Calculated properties

CsMnBr3 (cesium manganese tribromide) (P63/mmc, #194) by LDA (remark: not the ground state) => total magnetic moment 5.0 μB/formula unit